Co4Zn3 (I4/mmm, No. 139)
functional: DFT-r2SCAN
avg. Bader vol. (Co): 11.4 Å³
avg. Bader vol. (Zn): 12.5 Å³

CsRbCa2As2 (P4mm)
functional: r²SCAN+rVV10
avg. Bader vol. (Cs): 42.5 Å³
avg. Bader vol. (Rb): 33.0 Å³
avg. Bader vol. (Ca): 15.8 Å³
avg. Bader vol. (As): 52.5 Å³

SrNiRhAs2 (P4/nmm, No. 129)
functional: DFT-r2SCAN
avg. Bader vol. (Sr): 16.8 Å³
avg. Bader vol. (Ni): 13.8 Å³
avg. Bader vol. (Rh): 18.7 Å³
avg. Bader vol. (As): 19.6 Å³

Ba2HfVS6 (Fm-3m)
functional: DFT-r2SCAN
avg. Bader vol. (Ba): 26.1 Å³
avg. Bader vol. (Hf): 11.8 Å³
avg. Bader vol. (V): 8.9 Å³
avg. Bader vol. (S): 26.2 Å³

Rb2CuPu3O12 (P-1, No. 2)
functional: r²SCAN+U
avg. Bader vol. (Rb): 30.3 Å³
avg. Bader vol. (Cu): 9.1 Å³
avg. Bader vol. (Pu): 13.7 Å³
avg. Bader vol. (O): 16.1 Å³

La2RhAu3Ge4 (P-4m2, No. 115)
functional: DFT-r2SCAN
avg. Bader vol. (La): 22.0 Å³
avg. Bader vol. (Rh): 20.3 Å³
avg. Bader vol. (Au): 23.5 Å³
avg. Bader vol. (Ge): 17.4 Å³

Tl3U3NpS8 (R-3m, No. 166)
functional: r²SCAN+rVV10
avg. Bader vol. (Tl): 31.5 Å³
avg. Bader vol. (U): 20.9 Å³
avg. Bader vol. (Np): 20.6 Å³
avg. Bader vol. (S): 30.0 Å³

C13H18ClNO (P-1, No. 2)
functional: r²SCAN+rVV10
avg. Bader vol. (C): 9.4 Å³
avg. Bader vol. (H): 6.5 Å³
avg. Bader vol. (O): 16.9 Å³
avg. Bader vol. (N): 10.0 Å³
avg. Bader vol. (Cl): 28.3 Å³